Q: What does rVV10 give for AlClIBr in P1?
A: The conventional cell volume (Z = 2) is 232.9 Å³.

Task: estimate the SG4 result for YbPd₃B₂ in P6/mmm.
Answer: conventional cell volume 79.65 Å³ and number of formula units Z 1

Q: What does SCAN give for CuHg₂AlSe₄ in I4̄?
A: The conventional cell volume (Z = 2) is 400.5 Å³.

Task: estimate the r2SCAN+rVV10 result for RhZrTe₄ in P2/m.
Answer: conventional cell volume (12 atoms) 334.2 Å³ and volume per atom 27.85 Å³

Q: What does r2SCAN+D4 give for lithium perchlorate in Pnma?
A: The conventional cell volume (24 atoms) is 277.2 Å³ and the volume per atom is 11.55 Å³.

Task: estimate the PBE+D3(BJ) result for InP in P4/nmm.
Answer: conventional cell volume (4 atoms) 85.31 Å³

Task: estimate the LDA result for KAu₂AsO₄ in I4̄2m.
Answer: conventional cell volume 229.1 Å³, number of atoms in the cell 16 and volume per atom 14.32 Å³

Q: What does r²SCAN give for BaYAgS₃ in C2/m?
A: The conventional cell volume (Z = 4) is 595.0 Å³.

Task: estimate the r²SCAN result for SrGeO₂(OH)₂ in Fdd2.
Answer: conventional cell volume 739.8 Å³, number of atoms in the cell 64 and volume per atom 11.56 Å³

Task: estimate the PBEsol+D3 result for Ga₅AsSb₄ in Imm2.
Answer: conventional cell volume 548.1 Å³, number of atoms in the cell 20 and volume per atom 27.41 Å³

Task: estimate the r²SCAN result for Li₄NBr in R3̄m.
Answer: conventional cell volume (hexagonal axes, 18 atoms) 245.0 Å³

Task: estimate the r2SCAN+D4 result for TiTeSe in P3m1.
Answer: conventional cell volume (Z = 2) 153.9 Å³

Task: estimate the r²SCAN result for LaCu₂P₂ in I4/mmm.
Answer: conventional cell volume 170.4 Å³ and number of atoms in the cell 10

Q: What does SevenNet-l3i5 (machine-learned potential) give for Y₃PdZn₂Al₃ in P6̄2m?
A: The conventional cell volume (9 atoms) is 182.7 Å³.

Task: estimate the r2SCAN+D3(BJ) result for AuPS₂ in Cm.
Answer: conventional cell volume (Z = 2) 173.1 Å³

Q: What does r²SCAN give for Mn₃Ni in P6₃/mmc?
A: The conventional cell volume is 82.71 Å³ and the number of atoms in the cell is 8.

Task: estimate the HSE06 result for Cd3HgSe4 in Pmc21.
Answer: conventional cell volume 466.1 Å³ and number of atoms in the cell 16

Q: What does PBEsol give for α-nickel monosulfide in P6₃/mmc?
A: The conventional cell volume is 50.96 Å³, the number of atoms in the cell is 4 and the volume per atom is 12.74 Å³.

Q: What does PBEsol give for LiAg₂O₆ in P321?
A: The conventional cell volume is 93.02 Å³, the number of atoms in the cell is 9 and the volume per atom is 10.34 Å³.

Q: What does rev-vdW-DF2 give for Ge₄S₂SeTe in Pm?
A: The conventional cell volume is 189.1 Å³ and the number of atoms in the cell is 8.

Task: estimate the r²SCAN result for HfNi₁₂Ga₃ in P4/mmm.
Answer: conventional cell volume (Z = 1) 183.2 Å³

Q: What does rigid-ion Morse (force field) give for high-temperature clinoenstatite (MgSiO3) in C2/c?
A: The conventional cell volume (40 atoms) is 441.7 Å³.

Task: estimate the PBEsol result for InAl2P3 in I-4m2.
Answer: conventional cell volume 263.7 Å³, number of formula units Z 2 and volume per atom 21.98 Å³

Task: estimate the r2SCAN+rVV10 result for NdFeTe₃ in P1̄.
Answer: conventional cell volume 1111 Å³, number of atoms in the cell 40 and volume per atom 27.78 Å³

Q: What does r²SCAN give for Zr₄N₂SbS in P6̄m2?
A: The conventional cell volume is 129.7 Å³ and the number of formula units Z is 1.

Task: estimate the r²SCAN result for In2Ge2O7 in Fd-3m.
Answer: conventional cell volume (88 atoms) 923.5 Å³ and volume per atom 10.49 Å³

Q: What does r²SCAN give for barium hexafluoroarsenate in Pm3̄m?
A: The conventional cell volume (Z = 4) is 1032 Å³ and the volume per atom is 17.20 Å³.

Q: What does r2SCAN+rVV10 give for NbRhNi₂ in Pmmn?
A: The conventional cell volume (8 atoms) is 102.2 Å³.

Task: estimate the r²SCAN result for V2O5 in P-4m2.
Answer: conventional cell volume 175.8 Å³ and number of atoms in the cell 14

Task: estimate the PET-OMat-S (machine-learned potential) result for MoCoNi2 in I4/mmm.
Answer: conventional cell volume (Z = 2) 93.66 Å³

Q: What does PBEsol give for Ga₄In₃P₅As₂ in R3m?
A: The conventional cell volume (hexagonal axes) is 968.8 Å³ and the number of atoms in the cell is 42.

Q: What does r²SCAN give for PrSbTe in P4/nmm?
A: The conventional cell volume is 184.6 Å³ and the number of atoms in the cell is 6.